DFT-HSE06 gives the lanthanum titanium oxide LaTi7O12 (Im-3, No. 204) (in the unit cell of LaMn7O12) a net moment of 0.35 μB/atom.
DFT-r2SCAN gives the Fe-Cu-Al compound FeCu2Al4 (I4/mmm, No. 139) a theoretical band gap of 0.00 eV.
DFT-r2SCAN gives PdIr2F9 (P321) (at 300 K) a frequency below which heat is carried in 100 nm grains (50%) of 46 cm-1 and a frequency below which heat is carried in 100 nm grains (90%) of 89 cm-1.
DFT-PBEsol predicts that Pt7Pd (Fm-3m) (+1.5% biaxial strain in the (001) plane) has a theoretical band gap of 0.00 eV.